Calculated properties

MoSi2-type Ti2Pd (I4/mmm); BEEF-vdW; ΔE$_{f}$ -0.42 eV/atom
In$_{3}$Al$_{2}$Sb$_{5}$ (Imm2), (100) face, 6.8 Å thick layer; DFT (r2SCAN); VBM depth below vacuum 4.96 eV
hexagonal close-packed titanium, substitutional Ir atom (IrTi), 1 out of 36; r2SCAN+SOC (remark: doubtful: it includes the strain energy of another functional's geometry); substitution energy -1.21 eV
Sr2CuNiN2 (Pmmm); PBEsol+DMFT at 600 K, paramagnetic; mass enhancement m*/m from DFT+DMFT 1.27; coefficient of the T-linear electronic heat capacity per formula unit in DMFT 9.1 mJ/(mol K²); instantaneous local moment from dynamical mean-field theory 0.973 μB; DMFT persistent local moment 0.18 μB; DMFT-calculated electronic gap of the paramagnet 0.0 eV
NbMnB4 (Pbam); DFT (r2SCAN); cell volume per atom 8.5 Å3/atom
Hf10FeSb5 (I422); DFT (r2SCAN); DOS at E$_{F}$ with SOC 0.63 per eV per atom
Ba$_{2}$Sr$_{2}$CaO$_{5}$ (Cm); DFT (r2SCAN) (remark: doubtful); directional harmonic mean hole mass ⟨1/m$_{h}$*⟩⁻¹ 1.010 mₑ
La$_{4}$P$_{2}$SeCl (P2/m); r2SCAN+rVV10; plasma frequency 3.47 eV; Fermi velocity v$_{F}$ (rms) 5.52 ×10⁵ m/s; interconnect figure of merit ρλ 23.7 ×10⁻¹⁶ Ω m²; lowest plasma frequency ω$_{p}$ 2.74 eV; maximum plasma energy ħω_p 3.81 eV; ρ × λ (best axis) 20.1 ×10⁻¹⁶ Ω m²